BLYP predicts that a 2D sheet of SnGeS3 (+3% biaxial strain in its plane) has a CBM depth below vacuum of 3.77 eV.
HSE06 predicts that the (001) surface of SbSe2 (C2/m) (ending in Se over Sb, from the bulk band edges) has a CBM depth below vacuum of 3.90 eV.
PBEsol gives M-fergusonite LuNbO4(0 1 0) surface (5.4 Å film) a CBM depth below vacuum of 3.25 eV.
HSE06 gives LaCuTeSe(1 1 -1) surface (No. 14) (terminated by Te over Cu, from the bulk band edges) a CBM depth below vacuum of 4.07 eV.
r2SCAN gives the (11-20) surface of MgBe2P2 (P-3m1) (9.1 Å film) a CBM depth below vacuum of 3.77 eV.
LDA gives the (001) surface of avogadrite (KBF4) (Pnma) (10.5 Å film) a CBM depth below vacuum of 1.68 eV.
r2SCAN+U predicts that FeSO4(1 0 0) surface (No. 62) (terminated by O over S and 3 O, from the bulk band edges) has a CBM depth below vacuum of 4.92 eV.
r2SCAN predicts that the (110) surface of YNbO2(SeO3)2 (Cmce) (ending in 3 O over 3 O and OSe, from the bulk band edges) has a CBM depth below vacuum of 4.56 eV.